{"formula": "PtAu2", "sg": "Cmcm", "xc": "GGA-PBEsol", "cell volume [Å³]": 196.1, "number of atoms in the cell": 12}
{"formula": "CuLaSeTe", "sg": "R-3m", "xc": "GAM", "cell volume (hexagonal axes) [Å³]": 715.1, "number of formula units Z": 6}
{"formula": "B1 indium monoselenide", "xc": "r²SCAN+D3(BJ)-ATM+SOC", "cell volume [Å³]": 198.2, "number of atoms in the cell": 8}
{"formula": "Rb2PoBr6", "sg": "I4/m", "xc": "LAK", "cell volume [Å³]": 652.5, "number of atoms in the cell": 18}
{"formula": "BeCo4Si8", "sg": "Cmmm", "xc": "r²SCAN", "cell volume [Å³]": 306.3, "number of formula units Z": 2}
{"formula": "Ru2MgCa2", "sg": "Immm", "xc": "r²SCAN", "cell volume [Å³]": 218.7, "number of formula units Z": 2}
{"formula": "H8P2ClF", "sg": "F-43m", "xc": "vdW-DF3-opt1", "cell volume [Å³]": 509.0, "number of formula units Z": 4}
{"formula": "RhMnAs", "sg": "P-62m", "xc": "r²SCAN", "cell volume [Å³]": 135.5, "number of atoms in the cell": 9, "volume per atom [Å³]": 15.06}
{"formula": "LiLuMgN2", "sg": "P3m1", "xc": "r²SCAN", "cell volume (10 atoms) [Å³]": 113.9}
{"formula": "Al2PN", "sg": "P-4m2", "xc": "GGA-PBEsol", "cell volume (Z = 1) [Å³]": 59.02}
{"formula": "Hf2PbC (hafnium lead carbide)", "sg": "P6_3/mmc", "xc": "GGA-PBEsol", "cell volume (8 atoms) [Å³]": 140.5}
{"formula": "Cs3Bi (cesium bismuthide)", "sg": "P6_3/mmc", "xc": "r²SCAN", "cell volume [Å³]": 439.5, "number of atoms in the cell": 8}
{"formula": "Zn5HgSe2Te4", "sg": "P3m1", "xc": "GGA-PBEsol", "cell volume (Z = 1) [Å³]": 325.3, "volume per atom [Å³]": 27.11}
{"formula": "CoCu3", "sg": "I4/mmm", "xc": "GGA-PBEsol", "cell volume [Å³]": 88.98, "number of formula units Z": 2, "volume per atom [Å³]": 11.12}
{"formula": "ordered Sc0.75Al0.25N", "sg": "P4/mmm", "xc": "r²SCAN", "cell volume [Å³]": 86.32, "number of atoms in the cell": 8}
{"formula": "ZrGa2NiN4", "sg": "Cm", "xc": "r²SCAN", "cell volume (16 atoms) [Å³]": 185.8, "volume per atom [Å³]": 11.61}
{"formula": "Sn4AuIr", "sg": "P4/mmm", "xc": "r²SCAN", "cell volume [Å³]": 139.0, "number of formula units Z": 1}
{"formula": "ordered ZnSe0.6Te0.4", "sg": "R3m", "xc": "GGA-PBEsol", "cell volume (hexagonal axes) [Å³]": 736.0, "number of atoms in the cell": 30}
{"formula": "Ga3P2As", "sg": "P3m1", "xc": "PET-OMat-S (machine-learned potential)", "cell volume [Å³]": 130.8, "number of formula units Z": 1, "volume per atom [Å³]": 21.80}
{"formula": "In2Cu2S3Se", "sg": "C2", "xc": "PET-OMat-S (machine-learned potential)", "cell volume [Å³]": 361.1, "number of formula units Z": 2, "volume per atom [Å³]": 22.57}
{"formula": "L21 FeCo2Ge", "xc": "LAK", "cell volume [Å³]": 194.4, "number of formula units Z": 4}
{"formula": "WV2TiSi2", "sg": "Pm", "xc": "BEEF-vdW", "cell volume [Å³]": 84.63, "number of atoms in the cell": 6}
{"formula": "ordered Mg0.5Cd0.5Se", "sg": "P3m1", "xc": "DFT-LDA", "cell volume [Å³]": 105.5, "number of atoms in the cell": 4}
{"formula": "2H-copper scandium oxide", "sg": "P6_3/mmc", "xc": "HSE", "cell volume [Å³]": 102.2, "number of atoms in the cell": 8}